DFT results

formula & symmetry & case & theory & result \\
\hline
PbCd4Se5 & I-4, #82 & - & PET-OMAD-S (machine-learned potential) & elastic modulus C44 1.72 GPa; Poisson's ratio ν_H in the Hill approximation 0.462; aggregate compressional wave velocity V_P 2.998 km s⁻¹; polycrystalline transverse sound velocity 0.800 km s⁻¹; θ_D from elastic constants 87.52 K \\
TaNb2C2 & P4/mbm, #127 & - & PET-OMat-S (machine-learned potential) & elastic modulus C44 100.5 GPa; max. Γ phonon freq. (computed cell) 535.3 cm-1; ΔE_mix vs. P4/mbm Nb3C2 and P4/mbm Ta3C2 -12.73 meV atom⁻¹; Poisson's ratio ν_H in the Hill approximation 0.303; aggregate compressional wave velocity V_P 6.191 km s⁻¹; polycrystalline transverse sound velocity 3.291 km s⁻¹ \\
CrFeCoRu & I-4m2 & 1 + 1 superlattice & MACE-MPA-0 (machine-learned potential) & elastic modulus C44 146.2 GPa; max. Γ phonon freq. (computed cell) 242.7 cm-1; Poisson's ratio ν_H in the Hill approximation 0.269; aggregate compressional wave velocity V_P 6.123 km s⁻¹; polycrystalline transverse sound velocity 3.445 km s⁻¹; θ_D from elastic constants 501.1 K \\
MoNi3 & R-3m & - & MACE-MPA-0 (machine-learned potential) & elastic modulus C44 74.64 GPa; Poisson's ratio ν_H in the Hill approximation 0.348; aggregate compressional wave velocity V_P 5.650 km s⁻¹; polycrystalline transverse sound velocity 2.727 km s⁻¹; θ_D from elastic constants 396.3 K \\
BeMgSn2As4 & I-42m, #121 & - & BEEF-vdW & elastic modulus C44 39.11 GPa; Poisson's ratio ν_H in the Hill approximation 0.259; aggregate compressional wave velocity V_P 4.485 km s⁻¹; polycrystalline transverse sound velocity 2.557 km s⁻¹; θ_D from elastic constants 286.3 K \\
AuCuGa2Se4 & I-4, #82 & - & SevenNet-l3i5 (machine-learned potential) & elastic modulus C44 20.62 GPa; Poisson's ratio ν_H in the Hill approximation 0.367; aggregate compressional wave velocity V_P 3.577 km s⁻¹; polycrystalline transverse sound velocity 1.639 km s⁻¹; θ_D from elastic constants 190.3 K \\
CaThF6 & Fm-3m, #225 & - & HSE06 & elastic modulus C44 7.16 GPa; Poisson's ratio ν_H in the Hill approximation 0.329 \\
TiNb2Si2C5 & R3m, #160 & - & PET-OMat-S (machine-learned potential) & elastic modulus C44 34.45 GPa; Poisson's ratio ν_H in the Hill approximation 0.345; aggregate compressional wave velocity V_P 7.571 km s⁻¹; polycrystalline transverse sound velocity 3.683 km s⁻¹; θ_D from elastic constants 528.4 K \\
Cs2AuH5 & I4mm & - & SevenNet-l3i5 (machine-learned potential) & elastic modulus C44 5.94 GPa; Poisson's ratio ν_H in the Hill approximation 0.279; aggregate compressional wave velocity V_P 2.042 km s⁻¹; polycrystalline transverse sound velocity 1.131 km s⁻¹; θ_D from elastic constants 131.9 K \\
YRh2AlGe & P4/nmm & - & SevenNet-0 (machine-learned potential) & elastic modulus C44 17.28 GPa; Poisson's ratio ν_H in the Hill approximation 0.436; aggregate compressional wave velocity V_P 4.582 km s⁻¹; polycrystalline transverse sound velocity 1.545 km s⁻¹; θ_D from elastic constants 200.1 K \\
ordered InP0.5As0.25Sb0.25 & P3m1, #156 & - & PBEsol & elastic modulus C44 20.97 GPa; Poisson's ratio ν_H in the Hill approximation 0.309; estimated Vickers hardness (empirical correlation) 3.681 GPa; aggregate compressional wave velocity V_P 4.087 km s⁻¹; polycrystalline transverse sound velocity 2.151 km s⁻¹; θ_D from elastic constants 235.0 K \\
Ru3Zn & P-6m2, #187 & - & MACE-MPA-0 (machine-learned potential) & elastic modulus C44 98.99 GPa; Poisson's ratio ν_H in the Hill approximation 0.288; aggregate compressional wave velocity V_P 6.118 km s⁻¹; polycrystalline transverse sound velocity 3.338 km s⁻¹; θ_D from elastic constants 461.0 K \\